First-principles data

formula; space group; functional; result
CaMg2Cd3; P4/mmm; MACE-MPA-0 (machine-learned potential); "C44 26.96 GPa; ν_VRH 0.304"
Na2Ag2GeSn; #187; SevenNet-l3i5 (machine-learned potential); "C44 10.62 GPa; ν_VRH 0.351; longitudinal sound speed in the polycrystalline material 3.284 km s⁻¹; aggregate shear-wave velocity V_S 1.572 km s⁻¹; elastic Debye temperature θ_D 188.7 K"
CaPdAs2O6; R3; MACE-MPA-0 (machine-learned potential); "C44 16.32 GPa; ν_VRH 0.348; longitudinal sound speed in the polycrystalline material 4.745 km s⁻¹; aggregate shear-wave velocity V_S 2.289 km s⁻¹; elastic Debye temperature θ_D 305.4 K"
Pd4TiSc3; #139; PET-MAD-S 1.6 (machine-learned potential); "C44 39.46 GPa; ν_VRH 0.363; longitudinal sound speed in the polycrystalline material 4.607 km s⁻¹; aggregate shear-wave velocity V_S 2.139 km s⁻¹; elastic Debye temperature θ_D 277.2 K"
CuAgSb; P4/nmm; PET-OMat-S (machine-learned potential); "C44 24.49 GPa; ν_VRH 0.372; longitudinal sound speed in the polycrystalline material 3.638 km s⁻¹; aggregate shear-wave velocity V_S 1.644 km s⁻¹; elastic Debye temperature θ_D 207.5 K"
PtZn3; P4/mmm; PET-OMat-S (machine-learned potential); "C44 30.09 GPa; ν_VRH 0.397; longitudinal sound speed in the polycrystalline material 3.344 km s⁻¹; aggregate shear-wave velocity V_S 1.382 km s⁻¹; elastic Debye temperature θ_D 189.0 K"
SnCoMg2; #194; SevenNet-0 (machine-learned potential); "C44 39.00 GPa; ν_VRH 0.342; longitudinal sound speed in the polycrystalline material 5.053 km s⁻¹; aggregate shear-wave velocity V_S 2.476 km s⁻¹; elastic Debye temperature θ_D 314.9 K"
yttrium platinum borocarbide (YPt2B2C); #139; PET-OMat-S (machine-learned potential); "C44 60.45 GPa; ν_VRH 0.321; longitudinal sound speed in the polycrystalline material 5.367 km s⁻¹; aggregate shear-wave velocity V_S 2.754 km s⁻¹; elastic Debye temperature θ_D 390.9 K"
ZnLiCsTe2; #119; PET-OMAD-S (machine-learned potential); "C44 14.39 GPa; ν_VRH 0.225; longitudinal sound speed in the polycrystalline material 2.814 km s⁻¹; aggregate shear-wave velocity V_S 1.677 km s⁻¹; elastic Debye temperature θ_D 177.9 K"
AuCs2Br; #225; vdW-DF3-opt2; "C44 10.26 GPa; ν_VRH 0.235; longitudinal sound speed in the polycrystalline material 2.215 km s⁻¹; aggregate shear-wave velocity V_S 1.304 km s⁻¹; elastic Debye temperature θ_D 127.7 K"
KLi2As; R3m; PET-OMat-S (machine-learned potential); "C44 2.39 GPa; ν_VRH 0.255"
zircon-type calcium chromate(VI); -; PET-OMAD-S (machine-learned potential); "C44 32.26 GPa; ν_VRH 0.317; longitudinal sound speed in the polycrystalline material 6.036 km s⁻¹; aggregate shear-wave velocity V_S 3.126 km s⁻¹; elastic Debye temperature θ_D 437.7 K"